{"compound": "Mg2CoZnCu2", "space_group": "C2/m", "method": "HSE06", "bulk modulus K [GPa]": 97}
{"compound": "orthorhombic Mn-Rh-Ga compound MnRh6Ga5", "space_group": "Cmmm", "method": "r2SCAN", "bulk modulus K [GPa]": 208}
{"compound": "cubic rhodium antimonide Rh7Sb", "space_group": "Fm-3m", "method": "r2SCAN", "bulk modulus K [GPa]": 253}
{"compound": "monoclinic V-Ni-Rh compound V2Ni8Rh", "space_group": "C2/m", "method": "r2SCAN", "bulk modulus K [GPa]": 230}
{"compound": "tetragonal HfMn2Ru2Ti2Zr", "space_group": "P-4m2", "method": "SevenNet-l3i5 (machine-learned potential)", "bulk modulus K [GPa]": 188}
{"compound": "cubic thallium bismuth telluride", "space_group": "Fd-3m", "method": "r2SCAN+rVV10", "bulk modulus K [GPa]": 37}
{"compound": "orthorhombic cesium rubidium bromide CsRb3Br4", "space_group": "Cmmm", "method": "r2SCAN+rVV10", "bulk modulus K [GPa]": 15}
{"compound": "Ni3OF5", "space_group": "P1", "method": "r2SCAN+U", "bulk modulus K [GPa]": 122}
{"compound": "hexagonal Tb-Pd-Tl compound TbPdTl", "space_group": "P-62m", "method": "r2SCAN", "bulk modulus K [GPa]": 93}
{"compound": "tetragonal Mn-Pt-Zn-Ga compound MnPtZnGa", "space_group": "I-4m2", "method": "r2SCAN", "bulk modulus K [GPa]": 144}
{"compound": "monoclinic Al2As3B2P", "space_group": "Cm", "method": "PET-OMat-S (machine-learned potential)", "bulk modulus K [GPa]": 93}
{"compound": "Mg3P2", "space_group": "Ia-3", "method": "r2SCAN", "bulk modulus K [GPa]": 62}
{"compound": "trigonal sodium scandium tungsten oxide NaScW2O8", "space_group": "P-3m1", "method": "PET-OMAD-S (machine-learned potential)", "bulk modulus K [GPa]": 41}
{"compound": "Pd4CuInP", "space_group": "P4/mmm", "method": "r2SCAN", "bulk modulus K [GPa]": 163}
{"compound": "orthorhombic yttrium magnesium carbide Y3MgC3", "space_group": "Pmma", "method": "r2SCAN+rVV10", "bulk modulus K [GPa]": 72}
{"compound": "tetragonal indium gallium antimonide InGa3Sb4", "space_group": "I-42m", "method": "LDA", "bulk modulus K [GPa]": 53}